{"compound": "Mn₆Zn₂N", "space_group": "I4/mmm, tetragonal", "method": "r²SCAN", "modulus of rigidity (G) [GPa]": 29, "Young's modulus of elasticity [GPa]": 77}
{"compound": "BaSbO₂(OH)₃", "space_group": "P1, triclinic", "method": "r²SCAN+rVV10", "modulus of rigidity (G) [GPa]": 45, "Young's modulus of elasticity [GPa]": 112}
{"compound": "antimony(III) phosphate", "space_group": "P2₁/m, monoclinic", "method": "r²SCAN+rVV10", "modulus of rigidity (G) [GPa]": 24, "Young's modulus of elasticity [GPa]": 62}
{"compound": "hexagonal lanthanum(III) oxide", "method": "r²SCAN+rVV10", "modulus of rigidity (G) [GPa]": 46, "Young's modulus of elasticity [GPa]": 122}
{"compound": "Gd₂ZnSi₃", "space_group": "P6₃/mmc, hexagonal", "method": "r²SCAN", "modulus of rigidity (G) [GPa]": 62, "Young's modulus of elasticity [GPa]": 151}
{"compound": "V2CN", "space_group": "P63/mmc", "method": "r²SCAN", "modulus of rigidity (G) [GPa]": 213, "Young's modulus of elasticity [GPa]": 512}
{"compound": "löllingite (iron diarsenide)", "method": "r²SCAN+rVV10", "modulus of rigidity (G) [GPa]": 130, "Young's modulus of elasticity [GPa]": 305}
{"compound": "VCoB₅", "space_group": "P3̄m1, trigonal", "method": "r²SCAN", "modulus of rigidity (G) [GPa]": 144, "Young's modulus of elasticity [GPa]": 367}
{"compound": "ScBC", "space_group": "P6₃/mmc, hexagonal", "method": "GGA-PBE", "modulus of rigidity (G) [GPa]": 213.4, "Young's modulus of elasticity [GPa]": 486}
{"compound": "HfOS", "space_group": "P213", "method": "GGA-PBE", "modulus of rigidity (G) [GPa]": 57.7, "Young's modulus of elasticity [GPa]": 152}
{"compound": "Tl₂PbBr₄", "space_group": "Pbam, orthorhombic", "method": "r²SCAN+rVV10", "modulus of rigidity (G) [GPa]": 7, "Young's modulus of elasticity [GPa]": 18.8}
{"compound": "uranium(V,VI) oxide", "space_group": "Cmmm, orthorhombic", "method": "r²SCAN+U", "modulus of rigidity (G) [GPa]": 64.7, "Young's modulus of elasticity [GPa]": 174, "observed": "U3O8 (Amm2): Young's modulus 172.2 GPa (293 K)"}